DFT results

DFT (r2SCAN) predicts that LaScS3 (space group Pnma) (at 300 K) has a κ_lat of 2.0 W/m-K, a phonon thermal conductivity of the isotopically pure crystal of 2.0 W/m-K, a lattice thermal conductivity at a grain size of 100 nm of 1.6 W/m-K, a thermal diffusivity α (lattice only) of 1.2 mm²/s, a CV/V of 1.75 MJ/(m³ K) and an anharmonic phonon line width in % of frequency (heat-capacity-weighted average) of 2.2. DFT (r2SCAN) predicts that GaTaO4 (space group C2/m) (at 600 K) has an a-axis phonon thermal conductivity κph of 3.6 W/m-K, a LTC along the b-axis of 5.7 W/m-K and a κ_lat (c axis) of 4.1 W/m-K. r2SCAN+rVV10 gives Al2Se2S (space group #12) (300 K) an a-axis phonon thermal conductivity κph of 1.1 W/m-K, a LTC along the b-axis of 7.9 W/m-K and a κ_lat (c axis) of 6.7 W/m-K. r2SCAN+rVV10 predicts that CaSnS2F (space group #129) (600 K) (remark: metallic, and in good metals electrons carry most of the heat; the lattice part leaves out scattering by electrons, so may be too high) has a κ_lat of 2.1 W/m-K, a phonon thermal conductivity of the isotopically pure crystal of 2.1 W/m-K, a lattice thermal conductivity at a grain size of 100 nm of 1.9 W/m-K, a thermal diffusivity α (lattice only) of 1.0 mm²/s, a CV/V of 2.04 MJ/(m³ K) and an anharmonic phonon line width in % of frequency (heat-capacity-weighted average) of 5.9. r2SCAN+rVV10 gives AgCuZnSiTe4 (space group I-4) (at 300 K) an a-axis phonon thermal conductivity κph of 3.0 W/m-K, a LTC along the b-axis of 3.0 W/m-K and a κ_lat (c axis) of 2.3 W/m-K. DFT (r2SCAN) predicts that α-LaSc3(BO3)4 (300 K) has an a-axis phonon thermal conductivity κph of 3.0 W/m-K, a LTC along the b-axis of 3.6 W/m-K and a κ_lat (c axis) of 2.4 W/m-K. As measured, it has a thermal conductivity of 3.2 W/(m K) (monoclinic, single crystal, 300 K, undoped). r2SCAN+U predicts that monoclinic Li2Co(SO4)2 (300 K) has a κ_lat of 3.1 W/m-K, a phonon thermal conductivity of the isotopically pure crystal of 3.1 W/m-K, a lattice thermal conductivity at a grain size of 100 nm of 2.6 W/m-K, a thermal diffusivity α (lattice only) of 1.3 mm²/s, a CV/V of 2.33 MJ/(m³ K) and an anharmonic phonon line width in % of frequency (heat-capacity-weighted average) of 2.6. DFT (r2SCAN) gives PdInTaO6 (space group P42nm) (at 300 K) a κ_lat of 16 W/m-K, a phonon thermal conductivity of the isotopically pure crystal of 16 W/m-K, a lattice thermal conductivity at a grain size of 100 nm of 8.3 W/m-K, a thermal diffusivity α (lattice only) of 6.1 mm²/s, a CV/V of 2.65 MJ/(m³ K) and an anharmonic phonon line width in % of frequency (heat-capacity-weighted average) of 1.1. DFT (r2SCAN) gives trirutile MgSb2O6 (600 K) an a-axis phonon thermal conductivity κph of 12 W/m-K, a LTC along the b-axis of 12 W/m-K and a κ_lat (c axis) of 14 W/m-K. DFT (r2SCAN) gives BaPtH4 (space group #71) (300 K) a κ_lat of 4.8 W/m-K, a phonon thermal conductivity of the isotopically pure crystal of 4.9 W/m-K, a lattice thermal conductivity at a grain size of 100 nm of 3.8 W/m-K, a thermal diffusivity α (lattice only) of 3.2 mm²/s and a CV/V of 1.51 MJ/(m³ K). DFT (r2SCAN) gives Eu2H3Br (space group P-3m1) (at 300 K) an a-axis phonon thermal conductivity κph of 2.9 W/m-K, a LTC along the b-axis of 2.9 W/m-K and a κ_lat (c axis) of 2.5 W/m-K. r2SCAN+rVV10 gives chalcopyrite CuAlTe2 (300 K) a κ_lat of 11 W/m-K, a phonon thermal conductivity of the isotopically pure crystal of 11 W/m-K, a lattice thermal conductivity at a grain size of 100 nm of 4.5 W/m-K, a thermal diffusivity α (lattice only) of 7.7 mm²/s, a CV/V of 1.44 MJ/(m³ K) and an anharmonic phonon line width in % of frequency (heat-capacity-weighted average) of 0.93. Experimentally, it has a thermal conductivity of 0.0325 W/(cm K), or 3.25 W/(m K) (chalcopyrite).